Calculated properties

According to DFT (PBEsol), cubic K₂Pb₂S₃ (I2₁3) has a volume of the conventional unit cell of 850.1 Å³, a number of formula units Z of 4 and a volume per atom of 30.36 Å³.